Calculated properties

Calculations on PdSr3Ba in Pm-3m, cubic with PBEsol yield a min. optical phonon freq. at Γ (imag. as negative) of 41.41 1/cm, a mean coefficient of linear thermal expansion at room temperature of 13.77 ×10⁻⁶ K⁻¹, a Grüneisen parameter at room temperature of 0.882, an isobaric heat capacity at room temperature of 127.35 J/(mol K) and an entropy at 298.15 K of 264.95 J/(mol K).